DFT results

- orthorhombic Ga5P4Sb (space group Imm2, No. 44): PET-MAD-S 1.6 (machine-learned potential) volume of the conventional unit cell 434.2 Å³, number of formula units Z 2, volume per atom 21.71 Å³
- paraelectric lithium metaniobate: MACE-MPA-0 (machine-learned potential) volume of the conventional unit cell (hexagonal axes, Z = 6) 334.9 Å³
- tetragonal TaTiSi2P2 (space group P4mm, No. 99): PET-OMAD-S (machine-learned potential) volume of the conventional unit cell 87.39 Å³, number of formula units Z 1
- fluorite-type AuGa2: MACE-MPA-0 (machine-learned potential) volume of the conventional unit cell 238.9 Å³, number of formula units Z 4
- cubic chromium gallium phosphide (Cr6GaP) (space group Pm-3, No. 200): HSE06 hybrid DFT volume of the conventional unit cell (8 atoms) 88.69 Å³
- tetragonal barium strontium tin oxide (Ba2SrSnO) (space group P4/mmm, No. 123): HSE06 hybrid DFT volume of the conventional unit cell (5 atoms) 154.6 Å³
- hexagonal intermetallic Ac3Pd4Bi (space group P-6, No. 174): GGA-PBE volume of the conventional unit cell 215.3 Å³, number of formula units Z 1, volume per atom 26.91 Å³
- orthorhombic tantalum zirconium antimonide (Ta3Zr3Sb2) (space group Pmm2, No. 25): PET-OMat-S (machine-learned potential) volume of the conventional unit cell 163.3 Å³, number of atoms in the cell 8
- zinc-blende ZnSe (space group F-43m): DFT-LDA volume of the conventional unit cell (Z = 4) 173.8 Å³
- HgSiN2 (space group Pna21): HSE06 hybrid DFT volume of the conventional unit cell 193.9 Å³, number of atoms in the cell 16
- monoclinic RbScZnBr4Cl2 (space group C2, No. 5): SevenNet-l3i5+D3(BJ) (machine-learned potential) volume of the conventional unit cell (18 atoms) 567.9 Å³, volume per atom 31.55 Å³
- Ruddlesden-Popper Sr2HfO4: r2SCAN meta-GGA volume of the conventional unit cell 213.2 Å³, number of formula units Z 2